DFT results

Compound & Space group & Theory & Result \\
\hline
BaCuTiS$_{3}$ & No. 63 & r2SCAN & single-axis rms displacement u$_{rms}$ (Ba, 0 K) 0.040 Å; single-axis rms displacement u$_{rms}$ (Cu, 0 K) 0.048 Å; single-axis rms displacement u$_{rms}$ (Ti, 0 K) 0.048 Å; single-axis rms displacement u$_{rms}$ (S, 0 K) 0.050 Å \\
Fm-3m Li$_{3}$Sb(110)/Pm-3m SrTiO$_{3}$(110) & - & r2SCAN+rVV10 & separation work 1.44 J m⁻²; minimum interfacial distance 1.84 Å; interface dipole (ID) 0.53 eV \\
Ba$_{3}$In$_{3}$Al & No. 12 & r2SCAN & N_5d(E$_{F}$) of Ba in states/(eV·Ba atom) 0.47; N_5s(E$_{F}$) of In in states/(eV·In atom) 0.025; N_5p(E$_{F}$) of In in states/(eV·In atom) 0.56; N_3p(E$_{F}$) of Al in states/(eV·Al atom) 0.24 \\
La$_{6}$Au$_{5}$Zn & No. 71 & r2SCAN & N(E$_{F}$) 0.69 per eV per atom \\